{"formula": "monoclinic Cu2Ga5La5", "sg": "C2/m, #12", "xc": "r2SCAN", "real permittivity ε′ at 633 nm": -3.0, "imaginary dielectric function ε_2(633 nm)": 17}
{"formula": "Sn2BiAs", "sg": "R-3m", "xc": "r²SCAN+rVV10", "avg. Bader vol. (Sn) [Å³]": 24.8, "avg. Bader vol. (Bi) [Å³]": 32.6, "avg. Bader vol. (As) [Å³]": 26.2}
{"formula": "monoclinic zirconia", "sg": "P21/c, #14", "case": "nearest-neighbor F_{O}–V_{O} pair", "xc": "r2SCAN", "binding energy E_b (energy released on pairing) for F_{O}^{•} + V_{O}^{••} → (F_{O}-V_{O})^{•••} [eV]": -0.30, "binding energy E_b (energy released on pairing) for F_{O}^{•} + V_{O}^{•} → (F_{O}-V_{O})^{••} [eV]": -0.20, "binding energy E_b (energy released on pairing) for F_{O}^{•} + V_{O}^{×} → (F_{O}-V_{O})^{•} [eV]": 0.02, "binding energy E_b (energy released on pairing) for F_{O}^{•} + V_{O}′ → (F_{O}-V_{O})^{×} [eV]": 0.28}
{"formula": "orthorhombic MgP14Sn", "sg": "Pnma, #62", "xc": "r2SCAN", "smallest phosphorus–phosphorus separation d_min [Å]": 2.18, "nearest-neighbour Mg–P distance [Å]": 2.58, "nearest-neighbour Sn–P distance [Å]": 2.68}
{"formula": "hexagonal AuC2GeV4", "sg": "P-6m2, #187", "xc": "r2SCAN", "avg. Bader vol. (V) [Å³]": 9.0, "avg. Bader vol. (Au) [Å³]": 21.0, "avg. Bader vol. (Ge) [Å³]": 18.2, "avg. Bader vol. (C) [Å³]": 10.7}
{"formula": "Rb2HfSeS2", "sg": "Cmcm", "xc": "r²SCAN+rVV10", "average QTAIM charge of Rb [e]": 0.82, "average QTAIM charge of Hf [e]": 2.12, "average QTAIM charge of Se [e]": -1.22, "average QTAIM charge of S [e]": -1.27}
{"formula": "monoclinic AgAsCsSe3", "sg": "C2/m, #12", "xc": "r²SCAN+rVV10", "EFG V_zz (Cs) [×10²¹ V/m²]": 4.48, "EFG asymmetry parameter η at the Cs site": 0.24, "Cs quadrupolar coupling constant C_Q (absolute value) [MHz]": 0.372, "highest nuclear quadrupole resonance frequency of cesium [MHz]": 0.079, "EFG V_zz (Ag) [×10²¹ V/m²]": -19.2, "EFG asymmetry parameter η at the Ag site": 0.26}
{"formula": "cubic SeTe3Zn4(110) slab", "sg": "P-43m, #215", "case": "outermost layer Zn2TeSe, subsurface Zn2Te2, from the bulk band edges", "xc": "HSE06", "surface IP [eV]": 5.70}